{"compound": "VNbTa2", "space_group": "P4/mmm", "method": "r²SCAN", "spectral extent of optical hyperbolicity [eV]": 0.00, "mean ε2 over 800–2500 nm (interband only, no Drude term)": 54}
{"compound": "In2Ni9W", "space_group": "P4/mmm", "method": "r²SCAN", "spectral extent of optical hyperbolicity [eV]": 0.00, "mean ε2 over 800–2500 nm (interband only, no Drude term)": 65}
{"compound": "Ba2Au6GaAl", "space_group": "C2/m", "method": "r²SCAN", "spectral extent of optical hyperbolicity [eV]": 0.00, "mean ε2 over 800–2500 nm (interband only, no Drude term)": 36}
{"compound": "SnNiY", "space_group": "P-62m", "method": "r²SCAN", "spectral extent of optical hyperbolicity [eV]": 0.00, "mean ε2 over 800–2500 nm (interband only, no Drude term)": 26}
{"compound": "GaNbSc", "space_group": "P4/nmm", "method": "r²SCAN", "spectral extent of optical hyperbolicity [eV]": 0.13, "mean ε2 over 800–2500 nm (interband only, no Drude term)": 32}
{"compound": "ordered Zr0.5Ti2.5Zn2", "space_group": "P4/mmm", "method": "r²SCAN", "spectral extent of optical hyperbolicity [eV]": 0.00, "mean ε2 over 800–2500 nm (interband only, no Drude term)": 39}
{"compound": "ZnAl8", "space_group": "I4/mmm", "method": "r²SCAN", "spectral extent of optical hyperbolicity [eV]": 0.00, "mean ε2 over 800–2500 nm (interband only, no Drude term)": 44}
{"compound": "Pa2LuO6", "space_group": "Immm", "method": "r²SCAN", "spectral extent of optical hyperbolicity [eV]": 0.36, "mean ε2 over 800–2500 nm (interband only, no Drude term)": 3.0}
{"compound": "In4CuIrSc2", "space_group": "Amm2", "method": "r²SCAN", "spectral extent of optical hyperbolicity [eV]": 0.00, "mean ε2 over 800–2500 nm (interband only, no Drude term)": 35}
{"compound": "Al2Ga2Zn3", "space_group": "P-1", "method": "r²SCAN", "spectral extent of optical hyperbolicity [eV]": 0.00, "mean ε2 over 800–2500 nm (interband only, no Drude term)": 74}
{"compound": "PtRh2Mg", "space_group": "Imma", "method": "r²SCAN", "spectral extent of optical hyperbolicity [eV]": 0.00, "mean ε2 over 800–2500 nm (interband only, no Drude term)": 63}
{"compound": "Ni9FeSi2", "space_group": "P4/mmm", "method": "r²SCAN", "spectral extent of optical hyperbolicity [eV]": 0.00, "mean ε2 over 800–2500 nm (interband only, no Drude term)": 63}
{"compound": "Ni5InGa2", "space_group": "I4/mmm", "method": "r²SCAN", "spectral extent of optical hyperbolicity [eV]": 0.00, "mean ε2 over 800–2500 nm (interband only, no Drude term)": 33}
{"compound": "Sn5IrSr", "space_group": "P4/mmm", "method": "r²SCAN", "spectral extent of optical hyperbolicity [eV]": 0.00, "mean ε2 over 800–2500 nm (interband only, no Drude term)": 46}
{"compound": "Ta4NbB6", "space_group": "Cmmm", "method": "r²SCAN", "spectral extent of optical hyperbolicity [eV]": 0.00, "mean ε2 over 800–2500 nm (interband only, no Drude term)": 38}
{"compound": "InNi4Ca2Sb3", "space_group": "P-4m2", "method": "r²SCAN", "spectral extent of optical hyperbolicity [eV]": 0.00, "mean ε2 over 800–2500 nm (interband only, no Drude term)": 22}
{"compound": "Nd3Ni2Sn7", "space_group": "Cmmm", "method": "r²SCAN", "spectral extent of optical hyperbolicity [eV]": 0.00, "mean ε2 over 800–2500 nm (interband only, no Drude term)": 46}
{"compound": "Al4Pt5Pd4", "space_group": "I4/m", "method": "r²SCAN", "spectral extent of optical hyperbolicity [eV]": 0.00, "mean ε2 over 800–2500 nm (interband only, no Drude term)": 45}
{"compound": "MgHfPt2", "space_group": "P4/mmm", "method": "r²SCAN", "spectral extent of optical hyperbolicity [eV]": 0.00, "mean ε2 over 800–2500 nm (interband only, no Drude term)": 22}
{"compound": "Nb3HfCa4N8", "space_group": "R-3m", "method": "r²SCAN", "spectral extent of optical hyperbolicity [eV]": 0.15, "mean ε2 over 800–2500 nm (interband only, no Drude term)": 3.7}
{"compound": "InZnAg2Ca4", "space_group": "R-3m", "method": "r²SCAN", "spectral extent of optical hyperbolicity [eV]": 0.00, "mean ε2 over 800–2500 nm (interband only, no Drude term)": 20}
{"compound": "LaNi3Rh2", "space_group": "Cmmm", "method": "r²SCAN", "spectral extent of optical hyperbolicity [eV]": 0.00, "mean ε2 over 800–2500 nm (interband only, no Drude term)": 54}
{"compound": "SnGa2Au2Sr", "space_group": "P-3m1", "method": "r²SCAN", "spectral extent of optical hyperbolicity [eV]": 0.00, "mean ε2 over 800–2500 nm (interband only, no Drude term)": 37}
{"compound": "La6Ir3Au2", "space_group": "C2/m", "method": "r²SCAN", "spectral extent of optical hyperbolicity [eV]": 0.00, "mean ε2 over 800–2500 nm (interband only, no Drude term)": 36}